Task: estimate the r²SCAN+rVV10 result for BaYCuTe₃ (No. 63).
Answer: E_f -1.48 eV/atom

Q: What does HSEsol give for Sr₇CdGa₁₆Te₁₆Se₁₆ (No. 3)?
A: The E_f is -0.96 eV/atom.

Q: What does HSE06 give for Pd₂InTe (No. 187)?
A: The E_f is -0.58 eV/atom.

Task: estimate the r2SCAN result for Ba₃Sb₂O₆ (No. 12).
Answer: E_f -2.31 eV/atom

When NbI5 (phase not stated) is measured, the formation enthalpy is -268.6 kJ/mol (298 K).
Task: estimate the vdW-DF3-opt2 result for NbI₅ (No. 2).
Answer: E_f -0.43 eV/atom

Q: What does r2SCAN give for ZnAl₂C₂ (No. 122)?
A: The E_f is 0.19 eV/atom.

Task: estimate the PET-OMat-S (machine-learned potential) result for Ni₄BSi (No. 123).
Answer: E_f -0.30 eV/atom

Q: What does r²SCAN+rVV10 give for Cs₆At₂Br₃ (No. 12)?
A: The E_f is -1.65 eV/atom.

Task: estimate the r²SCAN+U result for Cu₂ZrRuO₆ (No. 73).
Answer: E_f -1.69 eV/atom

Q: What does LDA give for FePd₆Sb (No. 123) (remark: doubtful: it includes the strain energy of another functional's geometry)?
A: The E_f is -0.20 eV/atom.

Q: What does AM05 give for Ag2CuAl (Pmmm)?
A: The E_f is -0.03 eV/atom.

Q: What does rVV10 give for SnIn₄Te₇ (No. 164)?
A: The E_f is -0.24 eV/atom.